1. KCuHfS₃ in #63: r2SCAN meta-GGA E_hull 0.0 meV atom⁻¹, cohesive energy per atom 4.81 eV/atom, density ρ 4.90 g/cm3, formation energy with SOC -1.477 eV/atom
2. KSi₂P₃ in #15: r2SCAN meta-GGA pressure derivative of the band gap -8.7 meV/GPa, calculated band gap volume deformation potential 0.39 eV, calculated change in the smallest direct energy gap per unit volumetric strain 0.75 eV, incompressibility K 44.7 GPa
3. Gd₄O₄Se₃ in #38: Boltzmann equation in the hybrid HSE06 (remark: without scattering by spins) lattice thermal conductivity anisotropy κ_max/κ_min at room temperature (HSE06) 2.92, HSE06 lattice thermal conductivity along the least conductive direction at room temperature 2.09 W/m·K, mean phonon thermal conductivity at room temperature from Boltzmann transport with the HSE06 hybrid functional 4.46 W/m·K
4. CaMg2Sb2 in P-3m1: GW (G₀W₀@r2SCAN) calculated E_g^dir 2.50 eV, renormalisation factor Z at the valence-band maximum 0.78, spectral weight of the quasiparticle peak at the CBM 0.78, calculated band gap with SOC 1.68 eV, calculated lowest direct energy gap with spin–orbit effects 2.34 eV
5. zinc-blende cadmium sulfide in #216: r2SCAN meta-GGA hole Fröhlich coupling constant 1.2, electron Fröhlich coupling constant 0.55
6. YCo₂CmO₆ in #26: r2SCAN+U shifted to the HSE06 gap calculated energy difference ΔE (absorption onset minus band gap) 0.27 eV, absorption threshold for vertical transitions at α = 10 μm⁻¹ 3.41 eV, direct absorption coefficient at 589 nm 0.00 per μm, maximum theoretical PV efficiency for a 0.5-micrometer-thick absorber (direct absorption only) 6.1 %
7. Ca₃C₃S in #8: r2SCAN meta-GGA mean Bader charge on calcium atoms 1.49 e, mean Bader charge on carbon atoms -0.98 e, mean Bader charge on sulfur atoms -1.53 e
8. Tl₂PdSnSe₄ in #140: r2SCAN meta-GGA density ρ 7.05 g/cm3, E_compound − E_competing phases 11 meV atom⁻¹, cohesive energy per atom 3.17 eV/atom
9. SrY₄S₆ in #63: r2SCAN meta-GGA free-carrier plasma frequency 2.75 eV, root mean square (RMS) electron velocity on the Fermi surface 4.85 ×10⁵ m/s, product of resistivity and mean free path 33.5 ×10⁻¹⁶ Ω m², smallest principal plasma frequency 0.63 eV, maximum Drude plasma frequency 3.42 eV, resistivity scaling figure of merit ρλ for the best axis 22.8 ×10⁻¹⁶ Ω m²
10. BaC₄O₄ (barium squarate) in #140, (100) facet, 2 O termination above 2 C, from the bulk band edges: HSE06 hybrid DFT surface electron affinity (EA) 2.11 eV
11. Cd₃HgS₄ in #166: DFT (PBEsol) density of electronic states g(E) within roughly 0.2 eV on either side of the Fermi level 0.285 states/eV per atom
12. CsNbOBr₄ in #5: HSEsol heat of formation -1.65 eV/atom
13. SrSnIrO₆ in #163, evaluated at temperature T = 600 K: r2SCAN meta-GGA κ_L,a 3.2 W/m·K, κ_L along b 3.2 W/m·K, LTC along the c-axis 1.7 W/m·K
14. LaInGeN₂O₂ in #156, at the lattice parameters of LaYGeN₂O₂: DFT (PBEsol) elastic tensor component C11 94.46 GPa, elastic tensor component C12 92.17 GPa, elastic tensor component C13 70.08 GPa, elastic tensor component C33 193.9 GPa, elastic tensor component C44 -1.57 GPa
15. LiHgPO4 in P-421m: r2SCAN meta-GGA m_n* parallel to the (001) plane 0.35 m0, electron effective mass m_e* along the c direction 0.76 m0
16. Pt₅SiAs in #123: r2SCAN meta-GGA imaginary dielectric function ε_2 (interband only) at 3 eV 17, imaginary dielectric function ε_2 (interband only) at 5 eV 9.3
17. NaInGe₂O₆ in #15, evaluated at temperature T = 300 K: r2SCAN meta-GGA wavenumber below which modes carry 50% of the heat in a polycrystal with 100 nm grains 66 cm^-1, wavenumber below which modes carry 90% of the heat in a polycrystal with 100 nm grains 221 cm^-1
18. BiFeO3 in C2/c: r2SCAN+U effective hole mass along a direction tilted 8° from the normal to the a–b plane 1.2 m0, hole mass 8° off the a-axis 2.7 m0, effective mass of holes in the b direction 4.2 m0
19. spinel Y₂MgTe₄: r2SCAN+rVV10 B/G 3.08, longitudinal wave velocity 3.63 km s⁻¹, transverse wave speed c_T 1.73 km s⁻¹, average elastic wave velocity v_m 1.94 km s⁻¹, characteristic Debye temperature Θ 177 K, theoretical minimum κ_L 0.37 W/m·K
20. Y2Mg3Ni2 in Cmmm: r2SCAN meta-GGA wavelength of the reflectance dip 400 nm, reflectivity at the bottom of the spectral dip 57 %
21. Pd2GeO6 in C2/m, holes: r2SCAN with spin–orbit coupling S at carrier concentration 1e+18 cm⁻³ and T = 900 K 814 μV K⁻¹, S at carrier concentration 1e+19 cm⁻³ and T = 900 K 623 μV K⁻¹, S at carrier concentration 1e+20 cm⁻³ and T = 900 K 425 μV K⁻¹, S at carrier concentration 1e+21 cm⁻³ and T = 900 K 229 μV K⁻¹
22. CaNi₄Zn in #187: r2SCAN meta-GGA heat of formation -0.17 eV/atom
23. α-tin monosulfide in #62, substitutional Be impurity at the Sn site (BeSn), 1/16 substitution: HSE06 hybrid DFT lattice constant a 11.41 Å, b 3.911 Å, c 4.540 Å, mean dopant-site bond length (CN = 3) 2.033 Å, relative change in volume per atom -0.038 %
24. CaNi₉Zn₂ in #127: r2SCAN meta-GGA mean Ca Bader volume 12.2 Å3, mean Ni Bader volume 12.5 Å3, mean Zn Bader volume 12.7 Å3